Simulation summary

We ran HSE06 on tetragonal As1 Ba1 Pt2 (space group I$\bar{4}$2d) and found that its cell volume (16 atoms) is 443.1 Å³.

We ran PET-OMAD-S (machine-learned potential) on hexagonal Au1 Pt1 (space group P$\bar{6}$m2) and found that its cell volume is 31.97 Å³ and its number of atoms in the cell is 2.